monoclinic FePtTe4 (P2/m) | r²SCAN+rVV10 | density of states at the Fermi energy including spin-orbit interaction: 0.40 per eV per atom
monoclinic C2OF6 (C2) | optB86b-vdW | calculated energy gap: 8.67 eV
rhombohedral scandium sulfate (R-3c), valence-band holes | r²SCAN + spin-orbit coupling | absolute Seebeck coefficient S(T = 300 K) at doping level N = 1e+18 cm⁻³: 622 μV/K | absolute Seebeck coefficient S(T = 300 K) at doping level N = 1e+19 cm⁻³: 425 μV/K | absolute Seebeck coefficient S(T = 300 K) at doping level N = 1e+20 cm⁻³: 235 μV/K | absolute Seebeck coefficient S(T = 300 K) at doping level N = 1e+21 cm⁻³: 89 μV/K
CaY2Sc (P4/mmm) | r²SCAN | magnetic moment: 0.00 μB per atom